We ran DFT-r2SCAN on orthorhombic ZnRhF7 (Imma, no. 74) and found that its isochoric heat capacity (50 K) is 46.8 J/(mol K), its isochoric heat capacity (100 K) is 96.3 J/(mol K), its isochoric heat capacity (200 K) is 154.8 J/(mol K), its isochoric heat capacity (298 K) is 183.6 J/(mol K), its isochoric heat capacity (600 K) is 211.5 J/(mol K) and its isochoric heat capacity (1000 K) is 219.6 J/(mol K).

When tetragonal KNaLaNbO5 (P4/nmm, no. 129) is calculated with DFT-r2SCAN, the isochoric heat capacity (50 K) is 39.6 J/(mol K), the isochoric heat capacity (100 K) is 92.7 J/(mol K), the isochoric heat capacity (200 K) is 153.9 J/(mol K), the isochoric heat capacity (298 K) is 182.7 J/(mol K), the isochoric heat capacity (600 K) is 211.5 J/(mol K) and the isochoric heat capacity (1000 K) is 219.6 J/(mol K).

We ran r²SCAN+U on monoclinic SrFe2(SeO3)4 (P2/m, no. 10) and found that its isochoric heat capacity (50 K) is 72 J/(mol K), its isochoric heat capacity (100 K) is 173 J/(mol K), its isochoric heat capacity (200 K) is 296 J/(mol K), its isochoric heat capacity (298 K) is 363 J/(mol K), its isochoric heat capacity (600 K) is 437 J/(mol K) and its isochoric heat capacity (1000 K) is 460 J/(mol K).

When orthorhombic Nd2HfS5 (Pnma, no. 62) is calculated with DFT-r2SCAN, the isochoric heat capacity (50 K) is 47.2 J/(mol K), the isochoric heat capacity (100 K) is 110.4 J/(mol K), the isochoric heat capacity (200 K) is 166.4 J/(mol K), the isochoric heat capacity (298 K) is 183.2 J/(mol K), the isochoric heat capacity (600 K) is 195.2 J/(mol K) and the isochoric heat capacity (1000 K) is 197.6 J/(mol K).

When BaAgScTe3 (Cmcm) is calculated with r²SCAN+rVV10, the isochoric heat capacity (50 K) is 79.8 J/(mol K), the isochoric heat capacity (100 K) is 123.0 J/(mol K), the isochoric heat capacity (200 K) is 142.2 J/(mol K), the isochoric heat capacity (298 K) is 146.4 J/(mol K), the isochoric heat capacity (600 K) is 148.8 J/(mol K) and the isochoric heat capacity (1000 K) is 149.4 J/(mol K).

We ran r²SCAN+rVV10 on orthorhombic PbBrCl (Pnma, no. 62) and found that its isochoric heat capacity (50 K) is 41.4 J/(mol K), its isochoric heat capacity (100 K) is 61.5 J/(mol K), its isochoric heat capacity (200 K) is 70.8 J/(mol K), its isochoric heat capacity (298 K) is 72.9 J/(mol K), its isochoric heat capacity (600 K) is 74.4 J/(mol K) and its isochoric heat capacity (1000 K) is 74.7 J/(mol K).

When orthorhombic ZrPtSi (Pnma, no. 62) is calculated with DFT-r2SCAN, the isochoric heat capacity (50 K) is 17.7 J/(mol K), the isochoric heat capacity (100 K) is 40.2 J/(mol K), the isochoric heat capacity (200 K) is 60.9 J/(mol K), the isochoric heat capacity (298 K) is 67.8 J/(mol K), the isochoric heat capacity (600 K) is 72.9 J/(mol K) and the isochoric heat capacity (1000 K) is 74.1 J/(mol K).

When orthorhombic BaCuF5 (Immm, no. 71) is calculated with DFT-r2SCAN, the isochoric heat capacity (50 K) is 42.7 J/(mol K), the isochoric heat capacity (100 K) is 85.4 J/(mol K), the isochoric heat capacity (200 K) is 129.5 J/(mol K), the isochoric heat capacity (298 K) is 148.4 J/(mol K), the isochoric heat capacity (600 K) is 166.6 J/(mol K) and the isochoric heat capacity (1000 K) is 171.5 J/(mol K).

We ran DFT-r2SCAN on kyanite-type Al2GeO5 and found that its isochoric heat capacity (50 K) is 6.4 J/(mol K), its isochoric heat capacity (100 K) is 31.2 J/(mol K), its isochoric heat capacity (200 K) is 90.4 J/(mol K), its isochoric heat capacity (298 K) is 129.6 J/(mol K), its isochoric heat capacity (600 K) is 176.0 J/(mol K) and its isochoric heat capacity (1000 K) is 190.4 J/(mol K).

We ran DFT-r2SCAN on tetragonal ordered In2.5Ga0.5S4 (I-4, no. 82) and found that its isochoric heat capacity (50 K) is 60.2 J/(mol K), its isochoric heat capacity (100 K) is 111.3 J/(mol K), its isochoric heat capacity (200 K) is 151.9 J/(mol K), its isochoric heat capacity (298 K) is 163.1 J/(mol K), its isochoric heat capacity (600 K) is 171.5 J/(mol K) and its isochoric heat capacity (1000 K) is 173.6 J/(mol K).

We ran DFT-r2SCAN on monoclinic SmEr3S6 (P21/m, no. 11) and found that its isochoric heat capacity (50 K) is 66 J/(mol K), its isochoric heat capacity (100 K) is 144 J/(mol K), its isochoric heat capacity (200 K) is 211 J/(mol K), its isochoric heat capacity (298 K) is 231 J/(mol K), its isochoric heat capacity (600 K) is 245 J/(mol K) and its isochoric heat capacity (1000 K) is 248 J/(mol K).

When monoclinic Ca2Ti3O8 (C2/m, no. 12) is calculated with DFT-r2SCAN, the isochoric heat capacity (50 K) is 27 J/(mol K), the isochoric heat capacity (100 K) is 87 J/(mol K), the isochoric heat capacity (200 K) is 188 J/(mol K), the isochoric heat capacity (298 K) is 244 J/(mol K), the isochoric heat capacity (600 K) is 300 J/(mol K) and the isochoric heat capacity (1000 K) is 315 J/(mol K).

We ran r²SCAN+U on eveite Mn2(AsO4)(OH) and found that its isochoric heat capacity (50 K) is 28.8 J/(mol K), its isochoric heat capacity (100 K) is 72.0 J/(mol K), its isochoric heat capacity (200 K) is 128.7 J/(mol K), its isochoric heat capacity (298 K) is 160.2 J/(mol K), its isochoric heat capacity (600 K) is 197.1 J/(mol K) and its isochoric heat capacity (1000 K) is 209.7 J/(mol K).

When MgMnN2 (R-3m) is calculated with DFT-r2SCAN, the isochoric heat capacity (50 K) is 2.4 J/(mol K), the isochoric heat capacity (100 K) is 16.4 J/(mol K), the isochoric heat capacity (200 K) is 50.0 J/(mol K), the isochoric heat capacity (298 K) is 70.0 J/(mol K), the isochoric heat capacity (600 K) is 90.8 J/(mol K) and the isochoric heat capacity (1000 K) is 96.4 J/(mol K).

We ran DFT-r2SCAN on ε-Fe5Al8 and found that its isochoric heat capacity (50 K) is 43 J/(mol K), its isochoric heat capacity (100 K) is 136 J/(mol K), its isochoric heat capacity (200 K) is 244 J/(mol K), its isochoric heat capacity (298 K) is 283 J/(mol K), its isochoric heat capacity (600 K) is 313 J/(mol K) and its isochoric heat capacity (1000 K) is 320 J/(mol K).

We ran DFT-r2SCAN on Na4SiO4 (P-1) and found that its isochoric heat capacity (50 K) is 24.3 J/(mol K), its isochoric heat capacity (100 K) is 79.2 J/(mol K), its isochoric heat capacity (200 K) is 143.1 J/(mol K), its isochoric heat capacity (298 K) is 173.7 J/(mol K), its isochoric heat capacity (600 K) is 207.0 J/(mol K) and its isochoric heat capacity (1000 K) is 217.8 J/(mol K). When Na4SiO4 (P-1) is measured, the heat capacity is 44.149 cal/(mol K) (298 K).